DFT results

tetragonal TiAg (P4/nmm) by SevenNet-0 (machine-learned potential) → conventional cell volume 70.13 Å³, number of formula units Z 2
hexagonal LaIrAl (P-62m) by SevenNet-0 (machine-learned potential) → unit cell volume (Z = 3) 190.3 Å³
cubic ordered In0.75Ga0.25P (P-43m) by SevenNet-0 (machine-learned potential) → cell volume (8 atoms) 199.6 Å³, volume per atom 24.96 Å³
CdI2 (R-3m) by SevenNet-0+D3(BJ) (machine-learned potential) → conventional cell volume (hexagonal axes) 320.6 Å³, number of formula units Z 3
MoO3-II (P2_1/m) by r2SCAN+rVV10 → conventional cell volume (Z = 2) 98.80 Å³
tetragonal YAgIn2 (I4/mmm) by r²SCAN → unit cell volume (16 atoms) 367.8 Å³
cubic ZrPdZnAl (F-43m) by r²SCAN → conventional cell volume (16 atoms) 262.2 Å³
orthorhombic Ga (Cmcm) by GGA-PBEsol → unit-cell volume 72.61 Å³, number of atoms in the cell 4
YbHgO2 (R-3m) by r²SCAN → unit cell volume (hexagonal axes, Z = 3) 202.6 Å³
trigonal BaSnV2O8 (P-3) by r²SCAN → volume of the unit cell (12 atoms) 186.2 Å³
tetragonal LiGaNpCl6 (P4_2nm) by r2SCAN+U → unit cell volume (Z = 2) 506.3 Å³
orthorhombic NbIrB (Pnma) by GGA-PBE → conventional cell volume 152.2 Å³, number of atoms in the cell 12
monoclinic MoO2Br2 (Cc) by optB86b-vdW → volume of the conventional unit cell 450.4 Å³, number of atoms in the cell 20
hexagonal CeMgCu2 (P6_3/mmc) by r²SCAN → volume of the unit cell (Z = 2) 157.8 Å³, volume per atom 19.73 Å³
SiC (P42/mnm) by GGA-PBEsol → unit cell volume (Z = 4) 86.27 Å³
monoclinic HfScAl3 (C2) by r²SCAN → unit cell volume 739.9 Å³, number of atoms in the cell 40, volume per atom 18.50 Å³
tetragonal YNi2Zn4 (I4/mmm) by SevenNet-l3i5 (machine-learned potential) → cell volume 209.5 Å³, number of formula units Z 2, volume per atom 14.96 Å³
tetragonal ordered Ge0.75Si0.25 (P-4m2) by Tersoff (force field) → conventional cell volume 87.74 Å³, number of atoms in the cell 4
orthorhombic Er2Mn3B6 (Cmmm) by GGA-PBE → cell volume 235.0 Å³, number of atoms in the cell 22
orthorhombic YAu3 (Pmmn) by PET-OMat-S (machine-learned potential) → conventional cell volume (Z = 2) 161.5 Å³, volume per atom 20.18 Å³
Al2SiO5 (Pnnm) by PET-OMat-S (machine-learned potential) → conventional cell volume (Z = 4) 352.6 Å³
monoclinic Sr5Ca3MnFe7O24 (Cm) by r2SCAN+U → volume of the unit cell (80 atoms) 891.2 Å³, volume per atom 11.14 Å³
monoclinic Ba2CN2BrI (Cm) by LAK → unit cell volume (14 atoms) 417.8 Å³
trigonal Ge3Cl2Br4 (P-3m1) by r2SCAN+rVV10 → volume of the conventional unit cell 250.4 Å³, number of atoms in the cell 9, volume per atom 27.82 Å³